Simulation summary

[r2SCAN] GeSiS4 (No. 14): conduction-band density of states effective mass = 1.14 mₑ, m*_DOS,h = 5.13 mₑ, closest approach in energy of the next band to the lowest conduction band in the vicinity of the CBM = 0.00 eV, smallest principal value of the conduction-band effective mass tensor = 0.26 mₑ, maximum directional electron effective mass = 5.00 mₑ, energy separation between the CBM and the opposite-spin conduction band edge = 0.00 eV